Calculated properties

Formula	Symmetry	Theory	Energy of mixing from SrCaZnAs2 and SrCaZnBi2 in the Cmc21 structure [meV/atom]
Sr<sub>2</sub>Ca<sub>2</sub>Zn<sub>2</sub>Bi<sub>3</sub>As	Cm	BEEF-vdW	10.31